Compound  Symmetry  Theory  Result
LiMg2Tl  Fm-3m  GGA-PBE  unit cell volume 343.0 Å³; number of atoms in the cell 16
Mo3TlTe3  P6_3/m  SevenNet-l3i5 (machine-learned potential)  cell volume V 381.1 Å³; number of formula units Z 2; volume per atom 27.22 Å³
Be3CdTe4  P-43m  GGA-PBEsol  unit cell volume (8 atoms) 199.0 Å³
Ru2PN3  Pm  r²SCAN  unit cell volume (Z = 1) 62.38 Å³
lutetium orthoniobate  P-4m2  SevenNet-0 (machine-learned potential)  cell volume V 67.27 Å³; number of formula units Z 1; volume per atom 11.21 Å³
FePt2Ni  P4/mmm  HSEsol  unit cell volume (Z = 1) 53.50 Å³
Ba3Hf2PbO9  P-3m1  GGA-PBEsol  volume of the unit cell 221.2 Å³; number of atoms in the cell 15
PbSn4SeTe4  I4mm  MACE-MPA-0 (machine-learned potential)  conventional cell volume (20 atoms) 647.9 Å³; volume per atom 32.40 Å³
TiRhCu2Al8  P422  r²SCAN  conventional cell volume (12 atoms) 185.6 Å³; volume per atom 15.46 Å³
SrCu6As2  P4/mmm  GGA-PBEsol  volume of the conventional unit cell (9 atoms) 140.4 Å³; volume per atom 15.60 Å³
titania  P3_121  GGA-PBE  conventional cell volume 181.4 Å³; number of atoms in the cell 9
InMo3Te3  P6_3/m  r2SCAN+rVV10  cell volume (Z = 2) 354.8 Å³
LaNiCN  P4/nmm  r²SCAN  cell volume (Z = 2) 100.1 Å³; volume per atom 12.51 Å³
IrNiP  P4/nmm  TM  volume of the unit cell (Z = 2) 71.26 Å³; volume per atom 11.88 Å³
Ag4Fe3O7  R-3  r2SCAN+U  unit-cell volume (hexagonal axes) 1069 Å³; number of formula units Z 6
Ge2SSeTe2  P3m1  r2SCAN+D3(BJ)  unit cell volume (12 atoms) 294.5 Å³; volume per atom 24.55 Å³